DFT results

| compound | symmetry | theory | result |
|---|---|---|---|
| ZrCaLi₂S₄ | P2/m | DFT (r2SCAN) | conventional cell volume 155.3 Å³; number of atoms in the cell 8 |
| RuMoGe | Pnma | DFT (r2SCAN) | unit cell volume (Z = 4) 177.7 Å³ |
| Ga₃InSb₄ | P-43m | DFT (PBE) | volume of the conventional unit cell 255.1 Å³; number of formula units Z 1 |
| Ga₂HgS₂Se₂ | C2 | PET-OMat-S (machine-learned potential) | unit cell volume 356.3 Å³; number of formula units Z 2 |
| IrRuNi | Ama2 | DFT (r2SCAN) | cell volume (Z = 4) 153.4 Å³; volume per atom 12.78 Å³ |
| CaAgF3 | R3c | hybrid DFT (HSE06) | unit-cell volume (hexagonal axes) 479.5 Å³; number of formula units Z 6; volume per atom 15.98 Å³ |
| SnZnN₂ | F-43m | PET-OMAD-S (machine-learned potential) | unit cell volume 866.0 Å³; number of atoms in the cell 64 |
| Al₂GaZn | R3m | r²SCAN+rVV10 | conventional cell volume (hexagonal axes, 12 atoms) 189.2 Å³ |
| Al₈Hg₃Cu | Pm-3m | hybrid DFT (HSE06) | cell volume V (12 atoms) 227.5 Å³ |
| GeZnO₂ | P4mm | rev-vdW-DF2 | unit-cell volume 179.8 Å³; number of atoms in the cell 12 |
| AlHfAu₂ | Fm-3m | PBE0 | unit cell volume (16 atoms) 285.0 Å³ |
| AuSbSn | F-43m | WC | unit cell volume 311.9 Å³; number of atoms in the cell 12 |